rhombohedral LuTeF (No. 166) was studied in WC, where its unit-cell volume (hexagonal axes) equals 407.2 Å³ and its number of formula units Z equals 6.
orthorhombic InSbO4 (No. 18) was studied in optB86b-vdW, where its unit-cell volume equals 147.1 Å³, its number of formula units Z equals 2 and its volume per atom equals 12.26 Å³.
Within r2SCAN, stibiocolumbite (NbSbO4) is found to have a conventional cell volume of 327.1 Å³ and a number of atoms in the cell of 24.
ZrW2B3 (Cmcm) was studied in r2SCAN, where its unit-cell volume (24 atoms) equals 267.8 Å³.
Within r2SCAN, tetragonal TiNbGe (No. 139) is found to have a unit-cell volume (12 atoms) of 203.4 Å³ and a volume per atom of 16.95 Å³.
Within PET-OMAD-S (machine-learned potential), Ta3WO8 (C2/m) is found to have a volume of the unit cell (Z = 2) of 275.9 Å³.
orthorhombic SnGe3O8 (No. 71) was studied in MS2, where its unit cell volume equals 244.8 Å³ and its number of formula units Z equals 2.
Within PBE, tetragonal KScHf2O6 (No. 123) is found to have a cell volume V of 136.3 Å³, a number of atoms in the cell of 10 and a volume per atom of 13.63 Å³.